First-principles data

Calculations on CuCd2O2Cl2 [I4/mmm, #139] with r2SCAN linear response yield a spin-wave bandwidth (linear response) of 491 meV, a Weiss constant θ from linear-response Jij of -247 K, a magnon velocity from linear response of 166.0 km s⁻¹ and a mean-field T_N from linear-response exchange constants of 466 K.

With r2SCAN linear response, we obtain for VHO [P4/mmm, #123] a spin-wave bandwidth (linear response) of 1204 meV, a Weiss constant θ from linear-response Jij of 86 K and a magnon velocity from linear response of 205.9 km s⁻¹.

Calculations on Fe2SnS4 [I4, #79] with r2SCAN linear response yield a spin-wave bandwidth (linear response) of 229 meV, a Weiss constant θ from linear-response Jij of -2100 K, a magnon velocity from linear response of 103.6 km s⁻¹ and a mean-field T_N from linear-response exchange constants of 1872 K.

With r2SCAN linear response, we obtain for orthorhombic perovskite SmFeO3 a spin-wave bandwidth (linear response) of 98 meV, a Weiss constant θ from linear-response Jij of -790 K and a magnon velocity from linear response of 34.0 km s⁻¹.

With r2SCAN linear response, we obtain for CuFeS2 [P41212, #92] a spin-wave bandwidth (linear response) of 171 meV, a Weiss constant θ from linear-response Jij of -1305 K and a magnon velocity from linear response of 56.3 km s⁻¹.

As measured, La2NiO4 (phase not stated) has a Curie-Weiss temperature of -500 K (approximate, high-temperature Curie-Weiss fit, magnetic susceptibility). With r2SCAN linear response, we obtain for La2NiO4 [I4/mmm] a spin-wave bandwidth (linear response) of 177 meV, a Weiss constant θ from linear-response Jij of -541 K, a magnon velocity from linear response of 74.0 km s⁻¹ and a mean-field T_N from linear-response exchange constants of 595 K.

With r2SCAN linear response, we obtain for Ac3BiFe4O12 [Pm] a spin-wave bandwidth (linear response) of 108 meV, a Weiss constant θ from linear-response Jij of -882 K and a magnon velocity from linear response of 38.8 km s⁻¹.